Simulation summary

r²SCAN gives GdAuIn (P-62m) a shear modulus G of 35.1 GPa, a Young's modulus E of 93.3 GPa, a Poisson's ratio (μ) of 0.33, a density of 11.2 g/cm³, a bulk modulus of 90.6 GPa and an A_U of 3.2.

r2SCAN+rVV10 predicts that monoclinic Nb3Te4S2 (C2/m) has a shear modulus G of 25.4 GPa, a Young's modulus E of 61.8 GPa, a Poisson's ratio (μ) of 0.22, a density of 6.35 g/cm³, a bulk modulus of 30.4 GPa and an A_U of 2.4.

r2SCAN+rVV10 gives hexagonal Sr5As3Cl (P63/mcm) a shear modulus G of 23 GPa and a Young's modulus E of 58 GPa.

r²SCAN predicts that tetragonal Ti-Mn-Pd compound TiMnPd6 (P4/mmm) has a shear modulus G of 65.6 GPa, a Young's modulus E of 175 GPa, a Poisson's ratio (μ) of 0.33, a density of 10.4 g/cm³, a bulk modulus of 175 GPa and an A_U of 1.5.

r²SCAN gives triclinic cobalt nickel silicide (CoNi7Si8) (P-1) a shear modulus G of 93 GPa and a Young's modulus E of 238 GPa.

r²SCAN predicts that tetragonal Hf-Pt-Ga compound Hf3Pt12Ga (P4/mmm) has a shear modulus G of 99.2 GPa, a Young's modulus E of 262 GPa, a Poisson's ratio (μ) of 0.32, a density of 19.3 g/cm³, a bulk modulus of 245 GPa and an A_U of 0.39.

r²SCAN predicts that EuCuSeF (P4/nmm) has a shear modulus G of 28.7 GPa, a Young's modulus E of 75.6 GPa, a Poisson's ratio (μ) of 0.32, a density of 7.35 g/cm³, a bulk modulus of 68.4 GPa and an A_U of 0.37.

r2SCAN+rVV10 predicts that monoclinic magnesium gallium iodide (MgGa2I8) (C2/m) has a shear modulus G of 6 GPa and a Young's modulus E of 15 GPa.

r²SCAN predicts that tetragonal titanium aluminum carbide (Ti8AlC4) (I4/m) has a shear modulus G of 73 GPa and a Young's modulus E of 190 GPa.

r²SCAN predicts that orthorhombic Hf-Zr-Ni compound Hf3ZrNi2 (Fmm2) has a shear modulus G of 24.3 GPa, a Young's modulus E of 68.8 GPa, a Poisson's ratio (μ) of 0.42, a density of 11.5 g/cm³, a bulk modulus of 134 GPa and an A_U of 1.9.

r²SCAN predicts that orthorhombic Er-Pd-In compound Er5Pd2In4 (Pbam) has a shear modulus G of 39.7 GPa, a Young's modulus E of 101 GPa, a Poisson's ratio (μ) of 0.28, a density of 9.68 g/cm³, a bulk modulus of 75.8 GPa and an A_U of 0.41.

r2SCAN+rVV10 predicts that hexagonal Y-Cu-Sn compound YCuSn (P63mc) has a shear modulus G of 60 GPa and a Young's modulus E of 146 GPa.